With BEEF-vdW, we obtain for W on the Ta site (W_Ta) in TaV₂Si₆ (C222, No. 21) (1 in 4) (remark: doubtful: it includes the strain energy of another functional's geometry) a substitution energy of 0.33 eV. Calculations on Ge substituting for Sb (site 1 of 3) in In2Al2PSb3 (Pm) (1 in 12) with r2SCAN+SOC (remark: doubtful) yield a substitution energy of 0.53 eV. With optB88-vdW, we obtain for Al on the Pb site (AlPb) in beta-lead(IV) oxide (P4₂/mnm, No. 136) (1 in 8) a substitution energy of -3.89 eV. Calculations on Bi substituting for Ge in Zr3Ti3Ge2Si (P31m) (1 in 12) with HSE06 yield a substitution energy of 1.10 eV. With HSE06, we obtain for Ag on the Cd site (AgCd) in alpha-UCdO₄ (1 in 4) (remark: doubtful: it includes the strain energy of another functional's geometry) a substitution energy of 2.93 eV. Calculations on Pb substituting for In (next to 2 Hg and 4 Te) in In2HgTe2 (P-1) (1 in 12) with HSE06 yield a substitution energy of 0.03 eV. Calculations on Pb on the Ni site (PbNi) in L12 Ni₃Fe (1 in 24) with PBEsol yield a substitution energy of 2.19 eV. With vdW-DF2, we obtain for Sc on the La site (ScLa) in SrLa₂O₄ (Fd-3m, No. 227) (1 in 8) (remark: doubtful: it includes the strain energy of another functional's geometry) a substitution energy of 0.04 eV. Calculations on Pt on the Cu site (PtCu) in Pd₅CuIn₂ (Pbam, No. 55) (1 in 4) with LDA (remark: doubtful: it includes the strain energy of another functional's geometry) yield a substitution energy of 0.12 eV. Calculations on I on the S site (IS) in stannite-type CCdTS (1 in 16) with r2SCAN yield a substitution energy of 1.40 eV. With r2SCAN+SOC, we obtain for W substituting for Nb in Hf3NbMo2N6 (R3) (1 in 4) a substitution energy of 1.66 eV. Calculations on Zr substituting for La in La2Zn4Ga3Sn (C222) (1 in 6) with SevenNet-l3i5 (machine-learned potential) yield a substitution energy of 1.80 eV.